DFT results

When non-crystalline Ti53Zr47 (at.%) is calculated with DFT (r2SCAN) (remark: a learned potential made the glass; some cells are partly ordered; not converged), the Seebeck coefficient at room temperature is 3.1 uV/K.

We ran DFT (r2SCAN) on non-crystalline W75Al18Ta7 (at.%) (remark: a learned potential made the glass; some cells are partly ordered; not converged) and found that its Seebeck coefficient at room temperature is -1.0 uV/K.